{"formula": "largely disordered HfRu–a-ZrO2 interface", "xc": "r2SCAN meta-GGA", "remark": "a learned potential made the glass; this method failed its lab check", "EWF [eV]": 3.652}
{"formula": "Pd3Ni–a-ZrO2 interface", "xc": "r2SCAN meta-GGA", "remark": "a learned potential made the glass; this method failed a lab check: effective work function on HfO₂", "EWF [eV]": 4.842}
{"formula": "crystalline HfV–a-ZrO2 interface, with 4.5 O/nm² at the interface", "xc": "r2SCAN meta-GGA", "remark": "a learned potential made the glass; this method failed its lab check", "EWF [eV]": 3.405}
{"formula": "Y3Nb–a-ZrO2 interface", "xc": "r2SCAN meta-GGA", "remark": "a learned potential made the glass; this method failed a lab check: effective work function on HfO₂", "EWF [eV]": 3.532}